r2SCAN gives Lu2AlGaB8 (Amm2) a unit cell volume of 238.6 Å³, a number of formula units Z of 2 and a volume per atom of 9.943 Å³.
SevenNet-0 (machine-learned potential) gives LaZrAu2Ge2 (P-3m1) a unit cell volume of 129.7 Å³ and a number of formula units Z of 1.
r2SCAN predicts that BaRuN3 (Cmcm) has a unit cell volume of 319.9 Å³, a number of formula units Z of 4 and a volume per atom of 16.00 Å³.
r2SCAN predicts that LiNbO3-type zinc metatitanate (R3c, no. 161) has a unit cell volume (hexagonal axes, Z = 6) of 308.9 Å³.
rev-vdW-DF2 gives HfSTe (R-3m, no. 166) a unit cell volume (hexagonal axes, Z = 6) of 472.4 Å³.
r2SCAN+U gives Sr2MnCmO6 (P21/c, no. 14) a unit cell volume of 266.8 Å³ and a number of atoms in the cell of 20.
r2SCAN+D3(BJ) gives C4H16Cl6N2Pt (Immm, no. 71) a unit cell volume (58 atoms) of 769.9 Å³.
HSE06+D3 gives CAuClSe (Cmcm) a unit cell volume of 472.6 Å³ and a number of atoms in the cell of 16.
MACE-MPA-0 (machine-learned potential) gives GeSnO4 (Pmn21, no. 31) a unit cell volume of 133.6 Å³ and a number of atoms in the cell of 12.
MACE-MPA-0+D3(BJ) (machine-learned potential) gives MgZnTe2 (R3m, no. 160) a unit cell volume (hexagonal axes, 12 atoms) of 371.0 Å³ and a volume per atom of 30.92 Å³.
r2SCAN+rVV10 predicts that antimony oxychloride (C2/m, no. 12) has a unit cell volume (12 atoms) of 289.6 Å³ and a volume per atom of 24.13 Å³.
PBE+D3(BJ) predicts that cadmium chloride (R-3m, no. 166) has a unit cell volume (hexagonal axes) of 227.1 Å³, a number of atoms in the cell of 9 and a volume per atom of 25.24 Å³.
PET-OMat-S (machine-learned potential) predicts that Rb4KNaLi2Te4 (I-42m, no. 121) has a unit cell volume of 913.6 Å³ and a number of formula units Z of 2.
PBEsol predicts that GeBi2Se4 (R-3m, no. 166) has a unit cell volume (hexagonal axes) of 517.1 Å³, a number of atoms in the cell of 21 and a volume per atom of 24.63 Å³.
Stillinger-Weber (force field) gives Cd12S10TeSe (P1, no. 1) a unit cell volume of 618.2 Å³, a number of atoms in the cell of 24 and a volume per atom of 25.76 Å³.
PET-OMat-S (machine-learned potential) predicts that CaFe3ZnAl (P2/m, no. 10) has a unit cell volume of 95.21 Å³ and a number of formula units Z of 1.